r2SCAN+rVV10 predicts that TlDySiS4 (No. 11) has a Vzz at the Tl nucleus of 6.49 ×10²¹ V/m², an EFG asymmetry parameter η at the Tl site of 0.15, a Vzz at the Si nucleus of -1.09 ×10²¹ V/m² and an EFG asymmetry parameter η at the Si site of 0.21.
PET-OMat-S+D3(BJ) (machine-learned potential) gives PtSe2I6 (No. 2) a lowest optical-branch frequency at the BZ center (negative for an imaginary mode) of 32.42 1/cm.
PBEsol+DMFT predicts that PdPtBr6 (palladium platinum bromide) (No. 148) has a largest screened d-shell local moment in the paramagnetic phase of 0.414 Bohr magnetons, a max. d-shell μ_inst of 0.980 Bohr magnetons and a quasiparticle mass enhancement factor m*/mb of 1.330.
MACE-MPA-0 (machine-learned potential) predicts that La4SnSe3 (lanthanum tin selenide) (No. 139) (ε_[100] = -0.8%, uniaxial) has a lowest optical-branch frequency at the BZ center (negative for an imaginary mode) of 61.76 1/cm.
r2SCAN gives La4Y5 (I4/mmm) a worst-axis resistivity scaling figure of merit ρ0 × λ of 28.4 ×10⁻¹⁶ Ω m² and a current spin polarization of 9 %.
r2SCAN+D3(BJ) gives InGaO3 (Cmc21) (+1.5% uniaxial strain along [100], other dimensions held) a mean distance to the closest neighbouring atom of 1.914 Å, a shortest bond length from Ga to its first coordination sphere of 1.809 Å and a longest Ga bond length in the first coordination shell of 1.961 Å.
r2SCAN predicts that MgS (magnesium monosulfide) (No. 136) has a low-frequency dielectric constant of 6.1. Experimentally, MgS (rock salt, Fm-3m) has a static permittivity of 11.
r2SCAN+U gives PbFe2(AsO4)2(OH)2 (C2/m) a vibrational free energy F_vib at T = 50 K of 97 meV/atom, a vibrational free energy F_vib at T = 100 K of 95 meV/atom, a vibrational free energy F_vib at T = 200 K of 86 meV/atom, a vibrational free energy F_vib at T = 298 K of 70 meV/atom, a vibrational free energy F_vib at T = 600 K of -13 meV/atom and a vibrational free energy F_vib at T = 1000 K of -174 meV/atom.
r2SCAN predicts that the (331) face of Ni-Rh-In compound Ni2RhIn (No. 216) has a surface energy σ of 1.64 J/m².
PBEsol+DMFT predicts that the Ru-V-Co-Ga compound RuVCoGa (No. 216) (in the unit cell of RuFeCoGa) has a largest screened d-shell local moment in the paramagnetic phase of 0.590 Bohr magnetons, a max. d-shell μ_inst of 1.794 Bohr magnetons and a quasiparticle mass enhancement factor m*/mb of 1.729.
r2SCAN + SOC predicts that C7H6BNO2 (No. 43) has a valence-band spin-splitting energy of 0.00 meV and a conduction-band spin splitting of 0.00 meV.
r2SCAN+rVV10 predicts that amorphous 40.3Ta2O5–38.7TiO2–12.1La2O3–8.9Nb2O5 (mol%) (remark: a learned potential made the glass; this method failed its lab check; its conductivities tend to be low) has a κAF(100 K) of 0.379 W/m-K, a κAF(150 K) of 0.514 W/m-K, a κAF(200 K) of 0.612 W/m-K, a κAF(250 K) of 0.684 W/m-K, a κAF(400 K) of 0.804 W/m-K and a κAF(500 K) of 0.844 W/m-K.
r2SCAN gives the Pt-Cu compound Pt7Cu (No. 225) an electronic density of states N(EF) with SO coupling of 1.24 per eV per atom and a spin-orbit-corrected cohesive energy E_coh of 5.07 eV/atom.
r2SCAN+rVV10 predicts that Eu6In2NH (No. 225) has a Eu 5d partial density of states at the Fermi level per eV per Eu atom of 0.49, a Eu 4f partial density of states at the Fermi level per eV per Eu atom of 1.05, an In 5s partial density of states at the Fermi level per eV per In atom of 0.016, an In 5p partial density of states at the Fermi level per eV per In atom of 0.98, a N 2p partial density of states at the Fermi level per eV per N atom of 0.071 and a H 1s partial density of states at the Fermi level per eV per H atom of 0.004.
r2SCAN gives CaEu(OH)2Cl2 (No. 156) a m(Eu) of 6.70 Bohr magnetons.
r2SCAN+rVV10 predicts that ScHBrCl (No. 186) (calculated at 600 K) has an a-axis κph within one 100 nm crystallite of 5.3 W/m-K, a phonon thermal conductivity in the b direction inside one 100 nm grain of 5.3 W/m-K and an intragranular κ_lat along the c axis (grain size 100 nm) of 0.48 W/m-K.
r2SCAN with HSE06 band edges predicts that the Fe_Zn defect in orthorhombic BaZn2As2 (4c site (0.1, 0.25, 0.05)) (remark: further charges may be stable) has a number of unpaired electrons in the +1 charge state of 5, a number of unpaired electrons in the 0 charge state of 4 and a number of unpaired electrons in the -1 charge state of 3.
r2SCAN with HSE06 band edges gives the Pr_Y defect in SrY2O4 (strontium yttrate) (No. 62) (4c site at fractional coordinates (0.08, 0.25, 0.39), growth optimized for forming this defect) a defect formation energy of the 0 charge state for EF at the valence band edge of 0.13 eV, a defect formation energy of the -1 charge state for EF at the valence band edge of 5.66 eV and a defect formation energy of the -2 charge state for EF at the valence band edge of 11.34 eV.
r2SCAN gives Nb2NiZn3 (P63/mmc) a plasma energy ħω_p of 3.18 eV, a √⟨v_F²⟩ of 2.88 ×10⁵ m/s, a product of electrical resistivity ρ and carrier mean free path λ of 15.8 ×10⁻¹⁶ Ω m², a plasma frequency along the direction where it is lowest of 3.15 eV, an ωp,max of 3.23 eV and a ρλ along the most favorable axis of 14.1 ×10⁻¹⁶ Ω m².
r2SCAN predicts that RaZn(CO3)F2 (No. 176) has an effective hole mass parallel to the ab plane of 46 m₀ and a c-axis hole effective mass of 26 m₀.
LDA predicts that CdPbF6 (R-3) (on the lattice of ZnPbF6) has a computed direct band gap of 2.566 eV.
HSE03 predicts that Tl3AsSe3 (thallium arsenic selenide) (No. 160) (at 1 GPa) has a lowest optical-branch frequency at the BZ center (negative for an imaginary mode) of 16.82 1/cm.
r2SCAN with independent particles and HSE06's gap, at 589 nm gives K2NiF4-type barium orthoplumbate (gap: HSE06, wavelength: 589, thickness: 500) an index of refraction at λ = 589 nm (if hν is below the direct bandgap) of 2.196 and a refractive-index anisotropy Δn at 589 nm (when below the direct energy gap) of 0.102.
r2SCAN gives Cd2Ru(CN)6 (cadmium hexacyanoruthenate(II)) (No. 162) a maximum polar-mode LO frequency ωLO of 2114 1/cm.
r2SCAN + SOC predicts that the Sc-Co compound Sc2Co (No. 139) has a scandium orbital moment m_orb for S ∥ c of -0.004 Bohr magnetons, a cobalt orbital moment m_orb for S ∥ c of 0.042 Bohr magnetons, a Sc orbital magnetic moment (spin quantization axis along a) of -0.003 Bohr magnetons and a Co orbital magnetic moment (spin quantization axis along a) of 0.045 Bohr magnetons.
PBEsol gives the neutral N_i defect in La5Pb3S (lanthanum lead sulfide) (No. 193) (calculated in a cell of 36 atoms) an electronic density of states near the Fermi level (within about 0.4 eV) of 0.698 states/eV per atom.
r2SCAN gives RhPdB (rhodium palladium boride) (No. 12) an average Bader charge of Rh of -0.08 e, an average Bader charge of Pd of -0.16 e and an average Bader charge of B of 0.23 e.
r2SCAN+U predicts that PbMn(SeO4)2 (No. 155) has a computed smallest direct gap of 3.51 eV and a computed fundamental gap including spin–orbit effects of 2.90 eV.
r2SCAN gives Cu2CdSiSe4 (No. 121) a vibrational free energy F_vib at T = 50 K of 29 meV/atom, a vibrational free energy F_vib at T = 100 K of 24 meV/atom, a vibrational free energy F_vib at T = 200 K of 2 meV/atom, a vibrational free energy F_vib at T = 298 K of -31 meV/atom, a vibrational free energy F_vib at T = 600 K of -176 meV/atom and a vibrational free energy F_vib at T = 1000 K of -426 meV/atom.
r2SCAN+rVV10 shifted to the HSE06 gap predicts that Ag2MnSnSe4 (silver manganese tin selenide) (No. 31) has a computed onset–gap separation (E_onset − E_gap) of 0.08 eV, an energy at which direct absorption first reaches 10 per micrometre of 2.00 eV, a linear absorption coefficient (direct transitions, 589 nm) of 9.7 per μm and an ideal solar cell efficiency for a 0.5 μm thick absorber with direct absorption only of 30.7 %.
r2SCAN with HSE06 band edges gives the ruthenium dioxide/InAlP2(001) metal-semiconductor junction (remark: this method failed a lab check: a barrier's change between two contacts on one III–V crystal; this method failed a lab check: a barrier's change between two nitrides or other such compounds on Si or Ge) an n-type SBH of 1.41 eV and a p-type SBH of 0.821 eV.
r2SCAN+U predicts that Sr2CoTaO6 (Fm-3m) has a ΔE_hull of 0.0 meV/atom, a density of 7.23 g/cm3 and a formation energy with SOC of -2.869 eV/atom.